Within SCAN, AlPSe4 (#82) is found to have a cell volume V (Z = 2) of 318.0 Å³ and a volume per atom of 26.50 Å³.

Si3Sn (#8) was studied in r²SCAN, where its cell volume V equals 374.2 Å³ and its number of formula units Z equals 4.

Within r²SCAN, IrLiS2 (#164) is found to have a cell volume V of 63.52 Å³ and a number of atoms in the cell of 4.

Within r²SCAN, CuLa2O6Tl (#148) is found to have a cell volume V (hexagonal axes, 30 atoms) of 402.0 Å³.

Mo2Sn30Ge15Si15Sb2 (P1) was studied in r²SCAN, where its cell volume V (64 atoms) equals 1809 Å³.

RbSe6Te2 (#166) was studied in r²SCAN, where its cell volume V (hexagonal axes, Z = 6) equals 1903 Å³.

AlInSb2 (#160) was studied in GGA-PBEsol, where its cell volume V (hexagonal axes, 12 atoms) equals 380.3 Å³.

O4SiTi (#65) was studied in r²SCAN, where its cell volume V (12 atoms) equals 109.4 Å³ and its volume per atom equals 9.115 Å³.